First-principles data

Heusler AlPd2Ti by DFT-r2SCAN => imaginary part of the interband dielectric function at 3 eV 8.3, imaginary part of the interband dielectric function at 5 eV 9.3
Pd6Pt2W (No. 12) by DFT-r2SCAN => imaginary part of the interband dielectric function at 3 eV 17, imaginary part of the interband dielectric function at 5 eV 5.2
RuCuAl (Cmmm) by DFT-r2SCAN => imaginary part of the interband dielectric function at 3 eV 12, imaginary part of the interband dielectric function at 5 eV 5.8
Pd2ZnIn (P4/mmm) by DFT-r2SCAN => imaginary part of the interband dielectric function at 3 eV 9.1, imaginary part of the interband dielectric function at 5 eV 7.1
Sr2FeTcO6 (I4/m) by r2SCAN+U => imaginary part of the interband dielectric function at 3 eV 2.3, imaginary part of the interband dielectric function at 5 eV 3.1
Sc3P2 (Pnma) by DFT-r2SCAN => imaginary part of the interband dielectric function at 0.5 eV 56, imaginary part of the interband dielectric function at 0.75 eV 33, imaginary part of the interband dielectric function at 1 eV 20, imaginary part of the interband dielectric function at 1.25 eV 15, imaginary part of the interband dielectric function at 1.5 eV 13, imaginary part of the interband dielectric function at 2 eV 6.6
C2DyW (No. 62) by DFT-r2SCAN => imaginary part of the interband dielectric function at 3 eV 14, imaginary part of the interband dielectric function at 5 eV 9.0
Ge2PdSc3Zn3 (No. 189) by DFT-r2SCAN => imaginary part of the interband dielectric function at 0.5 eV 22, imaginary part of the interband dielectric function at 0.75 eV 42, imaginary part of the interband dielectric function at 1 eV 27, imaginary part of the interband dielectric function at 1.25 eV 23, imaginary part of the interband dielectric function at 1.5 eV 17, imaginary part of the interband dielectric function at 2 eV 19